r²SCAN gives In$_{3}$AuBi$_{4}$ in I$\bar{4}$2m a lowest optical phonon frequency at Γ (imaginary shown as negative) of 23.86 1/cm.